DFT results

Fe₄Sb₄SeS₃ (space group P1) was studied in DFT-HSE06, where its mean atomic volume equals 16.5 Å3/atom.